Simulation summary

- Ag3NaSe4V (P-43m): r²SCAN+rVV10 net magnetization 0.049 T, spin polarization P at the Fermi energy 100 %
- C2GaO2ScY2 (P2/m): SevenNet-0 (machine-learned potential) compression modulus 123 GPa
- AgBe2F8Rb3 (P-3m1): r²SCAN+SOC spin splitting ΔEVB 0.00 meV, spin-splitting coefficient αVB 0.00 eV Å, magnitude of the conduction-band spin splitting 0.00 meV, conduction band spin splitting parameter αc 0.00 eV Å
- beta-trisilicon tetranitride, carbon replacing silicon paired with carbon replacing silicon: DFT-r2SCAN (remark: C_Si–C_Si(-4) may not be converged) pair binding energy (C_Si (q = -2) + C_Si (q = -2) ⇌ (C_Si–C_Si) (q = -4), positive = bound) 1.56 eV
- Cu2O2PrS2Y (P4mm): DFT-r2SCAN (remark: 4f levels left out) energy above hull (E_hull) 27 meV/atom, mass density 5.92 g/cm3
- Au3Cu4Ga2 (C2/m): DFT-r2SCAN zz component of the Ga electric-field-gradient tensor in its principal axis system -3.73 ×10²¹ V/m², η of the EFG at Ga 0.06, size of the Ga NMR quadrupolar coupling CQ 15.4 MHz, highest NQR transition frequency for Ga 7.71 MHz
- Rb2SnBr2F2 (Pnma), (010) surface: r²SCAN+rVV10 surface energy γ 0.1 J/m²
- MoPt2Zr3 (P4/mmm): DFT-PBEsol lowest Γ-point phonon frequency excluding acoustic modes (imaginary reported as negative) 52.84 cm⁻¹
- CdMgTe3Zn (Cc): PET-OMat-S (machine-learned potential) Hill shear modulus 15.51 GPa, Hill-averaged Young's modulus 40.75 GPa, highest zone-center phonon frequency of the computed cell 247.4 cm⁻¹, alloy formation enthalpy from the Cc parent compounds CdZn2Te3 and CdMg2Te3 3.353 meV/atom, Poisson's ratio (Hill) 0.314, polycrystalline longitudinal sound velocity 3.431 km/s
- Au4Ti (I4/m): DFT-r2SCAN (remark: without LO-TO splitting) highest phonon wavenumber at q = 0 (without LO–TO splitting) 205 cm⁻¹
- As2AuTi6 (P-62m): DFT-r2SCAN zz component of the As electric-field-gradient tensor in its principal axis system 3.21 ×10²¹ V/m², η of the EFG at As 0.00, size of the As NMR quadrupolar coupling CQ 24.2 MHz, highest NQR transition frequency for As 12.1 MHz
- CIY (C2/m): r²SCAN+rVV10 Y 4d partial density of states at the Fermi level per eV per Y atom 0.59, C 2p partial density of states at the Fermi level per eV per C atom 0.30, I 5p partial density of states at the Fermi level per eV per I atom 0.068